Within r2SCAN meta-GGA, Au2ZnGa2 (P-3m1, trigonal) is found to have a free-carrier plasma energy without interband screening of 6.18 eV, a minimum unscreened ħω_p over polarizations of 6.13 eV, a lowest plasmon energy of 13.17 eV, a localised surface plasmon Q factor (−ε_1/ε_2) for 633 nm light of 0.10, a solar-weighted absorptance of an optically thick sample of 32 % and a luminous transmittance of a 10 nm thick film of 13 %.

Within r2SCAN+U+rVV10, NiSbO2Cl (P21/m) is found to have a distance to the convex hull of 77 meV/atom, a density of 5.27 g/cm³ and a formation enthalpy with spin-orbit coupling of -1.230 eV per atom.

Within r2SCAN meta-GGA, RhAu7 (Fm-3m, cubic) (remark: metallic, and in good metals electrons carry most of the heat) is found to have an electron thermal conductivity k_e at 300 K (WF law) of 47 W/m·K, a B/G ratio of 9.56, a longitudinal wave velocity of 3.21 km/s, a transverse sound velocity of 0.97 km/s, an average speed of sound of 1.11 km/s, a θ_Debye of 128 K and a minimum lattice contribution to the thermal conductivity of 0.43 W/m·K.

The (0 1 0) face of ZnInNO (Pmc21, orthorhombic) (film thickness 11.6 Å) was studied in HSE06 hybrid DFT, where its average nearest-neighbor distance ⟨d_NN⟩ equals 1.975 angstrom, its film thickness (nucleus to nucleus) equals 10.12 angstrom and its shortest interatomic contact equals 1.861 angstrom.